First-principles data

r2SCAN+rVV10 predicts that tetragonal CaSbTe2 in P4/mmm has a net magnetic moment μ of 0.00 μB/atom.
r2SCAN+rVV10 predicts that monoclinic Na5TeCl3 in Cm has a net magnetic moment μ of 0.00 μB/atom.
r2SCAN predicts that orthorhombic CsLi4CrTe4 in Imma has a net magnetic moment μ of 0.00 μB/atom.
r2SCAN predicts that hexagonal Pd2As has a net magnetic moment μ of 0.00 μB/atom.
r2SCAN+U predicts that NaFe2F6 in P42nm has a net magnetic moment μ of 0.11 μB/atom.
HSE06 predicts that CaZn2N2 in P-3m1 has a net magnetic moment μ of 0.00 μB/atom.
r2SCAN+rVV10 predicts that rhombohedral Sc2MoO6 in R3 has a net magnetic moment μ of 0.00 μB/atom.
r2SCAN predicts that Sc2PtSn2 in Immm (remark: the magnetic order is undecided) has a net magnetic moment μ of 0.08 μB/atom.
r2SCAN predicts that Na2TcF6 in P42/mnm has a net magnetic moment μ of 0.33 μB/atom.
r2SCAN predicts that chalcopyrite ZnGeP2 has a net magnetic moment μ of 0.00 μB/atom.
r2SCAN+rVV10 gives orthorhombic BaRh4P4 in Cmmm a net magnetic moment μ of 0.00 μB/atom.
r2SCAN predicts that rhombohedral TiNbGaC in R-3m has a net magnetic moment μ of 0.00 μB/atom.
r2SCAN+rVV10 predicts that rhombohedral Li3Zn2Co3O8 in R-3m has a net magnetic moment μ of 0.00 μB/atom.
r2SCAN gives tetragonal Li3TaO4 in I4/mmm a net magnetic moment μ of 0.00 μB/atom.
r2SCAN+D4 gives WOI4 in I4/m a net magnetic moment μ of 0.00 μB/atom.
r2SCAN+rVV10 predicts that KSrBiBr2 in P4/nmm has a net magnetic moment μ of 0.00 μB/atom.